DFT results

* TiGe in Cmcm, orthorhombic: DFT-r2SCAN size of the Ge NMR quadrupolar coupling CQ 26.9 MHz, highest Ge NQR frequency 4.31 MHz
* Li2Ba2In in P4/mbm, tetragonal: DFT-r2SCAN V/N 34 Å³/atom
* Rb3Tl2Br9 in P-3m1, trigonal: r2SCAN+rVV10 average Bader volume of Rb 30.8 Å³, average Bader volume of Tl 19.4 Å³, average Bader volume of Br 38.4 Å³
* AgCoTe4 in C2/m, monoclinic: r2SCAN+rVV10 C11 95.1 GPa, C12 22.2 GPa, C13 28.1 GPa, C22 109 GPa, C23 39.0 GPa, C33 66.3 GPa
* BaMg2LaFe in P4/mmm, tetragonal: DFT-r2SCAN V/N 28 Å³/atom
* AgSnO(AsO4) in C2/c, monoclinic, Sn-on-As antisite, in equilibrium with the host's decomposition products: r2SCAN with HSE06 band edges (remark: further charges may be stable) formation energy with the Fermi level at midgap 2.44 eV
* MgHfSiO5 in Cc, monoclinic: DFT-r2SCAN V/N 12 Å³/atom
* CuTeSeCl in P21/c, monoclinic: r2SCAN with spin–orbit coupling spin-orbit-induced spin splitting in the valence band 0.00 meV, spin-splitting parameter α of the valence band 0.00 eV Å, conduction-band spin splitting 0.00 meV, SOC-induced spin-splitting parameter α (conduction band) 0.00 eV Å
* rutile GeO2 in P42/mnm, F on O's site next to N on O's site: DFT-HSE06 (remark: F_O–N_O(+6) may not be converged; the host may rearrange around F_O–N_O(+6)) total magnetic moment in charge state +6 0 μB
* SrO4Cl2 in Ccce, orthorhombic: HSE06+BSE lowest direct exciton binding energy 2.542 eV
* Ba2IrSbN in P4/mmm, tetragonal: r2SCAN+rVV10 size of the Sb NMR quadrupolar coupling CQ 594 MHz, highest Sb NQR frequency 178 MHz, EFG tensor eigenvalue Vzz for N -6.21 ×10²¹ V/m², EFG asymmetry parameter η at the N site 0.00, size of the N NMR quadrupolar coupling CQ 3.07 MHz, highest N NQR frequency 2.30 MHz
* B33 ZrPt: DFT-r2SCAN resistivity × MFP, worst axis 23.2 ×10⁻¹⁶ Ω m²
* Mg2Ni3O8 in C2/m, monoclinic: r2SCAN+U electron Fröhlich parameter αe 0.922, stabilisation energy of the electron polaron 61 meV, electron-polaron mass m_pol 1.8 m0, Fröhlich coupling constant α for holes 1.78, polaron binding energy for holes 120 meV, hole-polaron mass m_pol 8.4 m0
* SrAgPO4 in Cmcm: SOGGA11 mean clamped-ion dielectric constant 3.103, static refractive index n(0) averaged over directions 1.762
* Ba3Sr2Pd3 in Cm, monoclinic: DFT-r2SCAN Ba 5d partial density of states at the Fermi level per eV per Ba atom 0.64, Sr 4d partial density of states at the Fermi level per eV per Sr atom 0.58, Pd 4d partial density of states at the Fermi level per eV per Pd atom 0.039
* Cu3RhF9 in Cc, monoclinic: r2SCAN+U average partial charge on copper by Bader partitioning 1.45 e, average partial charge on rhodium by Bader partitioning 1.69 e, average partial charge on fluorine by Bader partitioning -0.67 e
* Ca5Si3F in I4/mcm, tetragonal: DFT-HSE06 theoretical band-gap energy 0.0 eV
* cesium germanium iodide (CsGeI3) in R3m, rhombohedral: r2SCAN+rVV10 and r2SCAN largest thickness-shear coupling k² 14.5 %, largest effective e31 of a substrate-clamped film 0.20 C m⁻², largest piezoelectric energy harvesting (PEH) figure of merit 0.23 GPa
* C18H24CuN6O6 in P-1, triclinic: r2SCAN+rVV10 shifted to the HSE06 gap long-wavelength limit of the optical refractive index n∞ 1.72, electronic part of the relative permittivity (εel) 2.95, n at 589 nm 1.75, Δn(λ → ∞) 0.233, birefringence value (Δn) at λ = 589 nm 0.256, Abbe number Vd 30
* Y2Rh2Ir3B4 in Fmmm, orthorhombic: DFT-r2SCAN C11 448 GPa, C12 119 GPa, C13 119 GPa, C22 328 GPa, C23 167 GPa, C33 418 GPa
* MnAu in P4/mmm, tetragonal, (001) facet, terminated by a half-occupied layer of Au over Mn: DFT-r2SCAN surface energy σ 1.5 J m⁻²
* MgCdTe2 in I-42d, (110) surface, ending in MgCdTe2 over MgCdTe2, from the bulk band edges: DFT-HSE06 valence band maximum below the vacuum level 6.1 eV
* NaCa3AlAs2Se2 in C2/c, monoclinic: r2SCAN+rVV10 bulk modulus B 51 GPa
* FrV2SbO8 in P-3: DFT-r2SCAN distance to the convex hull 0.0 meV per atom, ρ 4.43 g/cm3, ΔEf with SOC -2.248 eV atom⁻¹
* CuTeF6 in P-1, triclinic: DFT-r2SCAN C24 -9.2 GPa, C25 -0.8 GPa, C26 -4.0 GPa, C34 8.7 GPa, C35 -2.9 GPa, C36 -4.5 GPa
* HfZrTiPtS8 in P2/m, monoclinic: rev-vdW-DF2 (remark: doubtful: the cell and its end members may not have kept one structure) mixing energy relative to Zr2TiPtS8 and Hf2TiPtS8 in the P2/m structure 0.255 meV per atom
* beta-gallium oxide, C replacing O neighboring Li at an interstitial site: DFT-r2SCAN (remark: the host may rearrange around C_O–Li_i(+3)) (3+/+) thermodynamic transition level above the valence band edge 1.03 eV
* CuAl2CrTi2S8 in Cm, monoclinic: DFT-r2SCAN size of the Cr NMR quadrupolar coupling CQ 4.58 MHz, highest Cr NQR frequency 2.30 MHz, EFG tensor eigenvalue Vzz for Ti 2.47 ×10²¹ V/m², EFG asymmetry parameter η at the Ti site 0.60, size of the Ti NMR quadrupolar coupling CQ 14.8 MHz, highest Ti NQR frequency 3.04 MHz
* BaSe2S in Cmm2, orthorhombic: r2SCAN+rVV10 bulk modulus B 39 GPa
* PtTe in R-3m: r2SCAN+rVV10 width of the hyperbolic frequency range 0.00 eV, mean ε2 over 800–2500 nm (interband only, no Drude term) 23
* CuRhAsO6 in P-31c, trigonal: DFT-r2SCAN enthalpy of formation -0.9 eV atom⁻¹
* V2O5 in P-1, +1% uniaxial strain along [100]: rVV10 strain energy per atom 0.119 meV per atom, uniaxial stress (tension positive) 0.281 GPa